{"compound": "rhombohedral Ti3VC3N", "space_group": "R3m", "method": "r2SCAN", "ΔE_f [eV per atom]": -1.14}
{"compound": "rhombohedral TaAlCo3Ni", "space_group": "R3m", "method": "RPA@PBEsol", "remark": "doubtful: it includes the strain energy of another functional's geometry", "ΔE_f [eV per atom]": -0.19}
{"compound": "orthorhombic CuGaMoO5", "space_group": "Pca21", "method": "r2SCAN", "ΔE_f [eV per atom]": -1.73}
{"compound": "tetragonal HfZr4C5", "space_group": "I4/mmm", "method": "r2SCAN", "ΔE_f [eV per atom]": -1.02}
{"compound": "triclinic C4H7K3O12P2", "space_group": "P-1", "method": "r²SCAN+rVV10", "ΔE_f [eV per atom]": -1.50}
{"compound": "Ruddlesden-Popper Sr3Hf2O7", "space_group": "Cmc21", "method": "r2SCAN", "ΔE_f [eV per atom]": -3.53}
{"compound": "orthorhombic NbS3", "space_group": "Cmcm", "method": "r²SCAN+rVV10", "ΔE_f [eV per atom]": -0.92}
{"compound": "orthorhombic Cu3PdSbSe5", "space_group": "P212121", "method": "r²SCAN+rVV10", "ΔE_f [eV per atom]": -0.26}